{"formula": "Tl2AgCuF6", "sg": "Fm-3m", "xc": "HSE06+D3", "cell volume (Z = 4) [Å³]": 629.6, "volume per atom [Å³]": 15.74}
{"formula": "PbMo3C2Ge2", "sg": "Cmm2", "xc": "PBE", "unit cell volume (16 atoms) [Å³]": 303.3}
{"formula": "Lu2TaNbO8", "sg": "P2", "xc": "PBEsol", "cell volume [Å³]": 140.7, "number of formula units Z": 1}
{"formula": "Nb2CoNiSi2", "sg": "R-3m", "xc": "PBEsol", "unit cell volume (hexagonal axes, 18 atoms) [Å³]": 271.2, "volume per atom [Å³]": 15.06}